Simulation summary

Crystal; Symmetry; Theory; Result
Co1 Cr2 Ir2 Ni1; Pm; vdW-DF2; unit-cell volume (6 atoms) 78.65 Å³
Cd1 Hf1 Ru2; P4/mmm; mBEEF; unit-cell volume (4 atoms) 64.41 Å³
Ga1 Se2 Zn1; Pm; r2SCAN+rVV10; "unit-cell volume 379.7 Å³; number of formula units Z 4; volume per atom 23.73 Å³"
Zr8Ni7RuSi8; Pm; r²SCAN; "unit-cell volume 360.5 Å³; number of atoms in the cell 24; volume per atom 15.02 Å³"
Ge1 Ni1 Ru3 Si2; Pnma; PBE; unit-cell volume (Z = 4) 360.9 Å³
Br1 O2 Pb1 Y1; I4mm; r2SCAN+rVV10; "unit-cell volume 201.1 Å³; number of formula units Z 2; volume per atom 20.11 Å³"
Ag1 C2 O6 Y1; C2/c; r²SCAN; unit-cell volume (40 atoms) 491.6 Å³
Ir1 Mo1 Pt1 W1; Pmm2; r²SCAN; "unit-cell volume 59.87 Å³; number of formula units Z 1; volume per atom 14.97 Å³"
Ge1 K1 Tl1; P42/mmc; r2SCAN+rVV10; "unit-cell volume 197.0 Å³; number of atoms in the cell 6"
InGaO3 II; -; r2SCAN+D3; "unit-cell volume 114.2 Å³; number of formula units Z 2; volume per atom 11.42 Å³"
LiIO4; P21212; r²SCAN; "unit-cell volume (Z = 2) 130.6 Å³; volume per atom 10.88 Å³"
Tl2AgSbSe4; R3m; r²SCAN; "unit-cell volume (hexagonal axes) 620.9 Å³; number of formula units Z 3; volume per atom 25.87 Å³"